formula	space group	method	result
NpScRb2Te4	P2/m, #10	r2SCAN+rVV10	⟨q_Bader⟩(Rb) 0.77 e; ⟨q_Bader⟩(Sc) 1.73 e; ⟨q_Bader⟩(Np) 1.67 e; ⟨q_Bader⟩(Te) -1.24 e
RhWTa4	P4/mmm, #123	DFT (r2SCAN)	⟨q_Bader⟩(Ta) 0.50 e; ⟨q_Bader⟩(W) -0.70 e; ⟨q_Bader⟩(Rh) -1.32 e
HgBaRb2Cl6	P2_1/c, #14	r2SCAN+rVV10	⟨q_Bader⟩(Rb) 0.87 e; ⟨q_Bader⟩(Ba) 1.59 e; ⟨q_Bader⟩(Hg) 0.98 e; ⟨q_Bader⟩(Cl) -0.72 e
Zn4TaZr5	P4/mmm, #123	DFT (r2SCAN)	⟨q_Bader⟩(Zr) 1.07 e; ⟨q_Bader⟩(Ta) -0.99 e; ⟨q_Bader⟩(Zn) -1.09 e
Au2Pd3Ti3	P4/mmm, #123	DFT (r2SCAN)	⟨q_Bader⟩(Ti) 1.54 e; ⟨q_Bader⟩(Pd) -0.93 e; ⟨q_Bader⟩(Au) -0.91 e
Mg3Ir3Si8	F-43m	DFT (r2SCAN)	⟨q_Bader⟩(Mg) 1.56 e; ⟨q_Bader⟩(Ir) -2.33 e; ⟨q_Bader⟩(Si) 0.32 e
Zn3Pd2Ca4	C2/m, #12	DFT (r2SCAN)	⟨q_Bader⟩(Ca) 1.26 e; ⟨q_Bader⟩(Pd) -1.47 e; ⟨q_Bader⟩(Zn) -0.70 e
GaAcBaS4	P2_1/m, #11	r2SCAN+rVV10	⟨q_Bader⟩(Ba) 1.54 e; ⟨q_Bader⟩(Ga) 1.25 e; ⟨q_Bader⟩(Ac) 2.09 e; ⟨q_Bader⟩(S) -1.22 e
PtCoVNb	Pmmm, #47	DFT (r2SCAN)	⟨q_Bader⟩(Nb) 1.02 e; ⟨q_Bader⟩(V) 0.96 e; ⟨q_Bader⟩(Co) -0.36 e; ⟨q_Bader⟩(Pt) -1.63 e
C16H12N4O2S	P-1	r2SCAN+rVV10	⟨q_Bader⟩(O) -0.52 e; ⟨q_Bader⟩(N) -0.91 e; ⟨q_Bader⟩(S) 1.50 e
PaCsTeO6	Imma, #74	DFT (r2SCAN)	⟨q_Bader⟩(Cs) 0.92 e; ⟨q_Bader⟩(Pa) 3.03 e; ⟨q_Bader⟩(Te) 3.50 e; ⟨q_Bader⟩(O) -1.24 e
Ga2InNaBr8	P-3, #147	r2SCAN+rVV10	⟨q_Bader⟩(Na) 0.87 e; ⟨q_Bader⟩(In) 0.81 e; ⟨q_Bader⟩(Ga) 1.41 e; ⟨q_Bader⟩(Br) -0.56 e
Al4Pd13Y6	Im-3m, #229	DFT (r2SCAN)	⟨q_Bader⟩(Y) 1.75 e; ⟨q_Bader⟩(Pd) -1.26 e; ⟨q_Bader⟩(Al) 1.49 e
PdNiGe2	P2_1/m, #11	DFT (r2SCAN)	⟨q_Bader⟩(Ni) -0.13 e; ⟨q_Bader⟩(Pd) -0.39 e; ⟨q_Bader⟩(Ge) 0.26 e
Sn3In4O12	P1, #1	DFT (r2SCAN)	⟨q_Bader⟩(In) 1.99 e; ⟨q_Bader⟩(Sn) 2.57 e; ⟨q_Bader⟩(O) -1.31 e
Al4Au3PdY2	P-4m2, #115	DFT (r2SCAN)	⟨q_Bader⟩(Y) 1.78 e; ⟨q_Bader⟩(Pd) -1.65 e; ⟨q_Bader⟩(Au) -2.86 e; ⟨q_Bader⟩(Al) 1.67 e